Within rev-vdW-DF2, SnS [P63mc] (remark: doubtful) is found to have a cell volume V (Z = 2) of 105.0 Å³ and a volume per atom of 26.26 Å³. NbTa3CN3 [Cm, #8] was studied in DFT-PBE, where its volume of the unit cell (Z = 2) equals 212.8 Å³. IrSb16Si15Te48 [P1, #1] was studied in r²SCAN+rVV10, where its cell volume equals 2580 Å³ and its number of formula units Z equals 1. Tm6Cu16Al7 [Fm-3m] was studied in DFT-r2SCAN, where its cell volume (116 atoms) equals 1788 Å³. ZnTe [P6422] was studied in DFT-HSE06, where its cell volume (Z = 3) equals 156.8 Å³ and its volume per atom equals 26.13 Å³. K6Po2Te [I4/mmm, #139] was studied in r²SCAN+rVV10, where its volume of the unit cell equals 2514 Å³ and its number of formula units Z equals 6. Within DFT-HSE06, ordered Mg0.25Zn0.75S0.75Te0.25 [Pmn2_1, #31] is found to have a unit-cell volume (16 atoms) of 363.8 Å³. Within DFT-r2SCAN, FeMn3Nb2 [C2, #5] is found to have a cell volume (Z = 2) of 170.6 Å³. Within BEEF-vdW, RhCoTa [C2/m, #12] is found to have a volume of the conventional unit cell (Z = 4) of 170.3 Å³. Bi4Sb2Se9 [P-1] was studied in rev-vdW-DF2, where its unit cell volume equals 427.0 Å³, its number of formula units Z equals 1 and its volume per atom equals 28.47 Å³. Pd5TlAs [P4/mmm, #123] was studied in HSEsol, where its cell volume V equals 111.2 Å³ and its number of formula units Z equals 1. Cu3PtRh2 [Pm, #6] was studied in SOGGA, where its unit cell volume equals 76.10 Å³ and its number of formula units Z equals 1. Al3AuLa [I4mm, #107] was studied in BLYP, where its volume of the conventional unit cell equals 223.5 Å³ and its number of formula units Z equals 2. Within DFT-r2SCAN, Mn2Pd2AlGe [P4/mmm] is found to have a volume of the unit cell of 88.08 Å³ and a number of atoms in the cell of 6. Within DFT-PBEsol, Mg2HgCdSe4 [P3m1] is found to have a volume of the unit cell of 219.1 Å³ and a number of formula units Z of 1. In2Sc5N7 [C2/m, #12] was studied in optB88-vdW, where its volume of the unit cell (Z = 2) equals 334.2 Å³.